* Fe₂Au₅Si (No. 55): r2SCAN meta-GGA (remark: not the ground state) total magnetic moment 6.44 μB per formula unit
* Cu₄MnCl₆F (No. 216): r2SCAN+U total magnetic moment 4.00 μB per formula unit
* Mg5Mo6O15 (I-4m2): r2SCAN meta-GGA (remark: the magnetic order is undecided) total magnetic moment 1.93 μB per formula unit
* bismuth oxysulphide (No. 64): r2SCAN+rVV10 total magnetic moment 0.00 μB per formula unit
* CsCr₂F₆ (No. 5): r2SCAN meta-GGA total magnetic moment 0.00 μB per formula unit
* Ti₂IrAl₃ (No. 194): r2SCAN meta-GGA total magnetic moment 2.33 μB per formula unit
* BeMn3O4 (P-43m): r2SCAN+U total magnetic moment 0.00 μB per formula unit
* RbAlTe₂ (No. 15): r2SCAN+rVV10 total magnetic moment 0.00 μB per formula unit
* TaW₃ (No. 71): r2SCAN meta-GGA total magnetic moment 0.00 μB per formula unit
* MgNbFe₂ (No. 225): HISS (remark: another spin order may be lower) total magnetic moment 4.99 μB per formula unit
* ScNb₂O₆ (No. 136): r2SCAN meta-GGA total magnetic moment 0.00 μB per formula unit
* Mn₃SiH (No. 99): r2SCAN meta-GGA total magnetic moment 0.00 μB per formula unit
* Fe2Pt3CoNi2 (Pmm2): DFT (PBEsol) (remark: another spin order may be lower) total magnetic moment 10.21 μB per formula unit
* ScMnSb₂ (No. 164): r2SCAN meta-GGA total magnetic moment 4.03 μB per formula unit
* MgMnCu₄H (No. 216): r2SCAN meta-GGA total magnetic moment 4.26 μB per formula unit
* Ru₅Pb₃ (No. 65): PBEsol+SOC (remark: another spin order may be lower) total magnetic moment 1.17 μB per formula unit
* KAlF4 (P4/mbm): r2SCAN meta-GGA total magnetic moment 0.00 μB per formula unit
* C₄H₂ON₃ClF₆ (No. 14): r2SCAN+D4 total magnetic moment 0.00 μB per formula unit
* TiMo₂O₇F₂ (No. 15): HSE06+D3 total magnetic moment 0.00 μB per formula unit
* magnesium orthovanadate (No. 64): HSE06 hybrid DFT total magnetic moment 0.00 μB per formula unit
* RbTl₇Mn₂O₆ (No. 12): PBE+U total magnetic moment 0.00 μB per formula unit
* Fe₅Pt₃ (No. 65): r2SCAN meta-GGA total magnetic moment 16.5 μB per formula unit
* molybdenum(III) bromide (No. 193): r2SCAN+U+rVV10 total magnetic moment 0.00 μB per formula unit
* Na₂MgRh₂O₆ (No. 12): r2SCAN meta-GGA total magnetic moment 0.00 μB per formula unit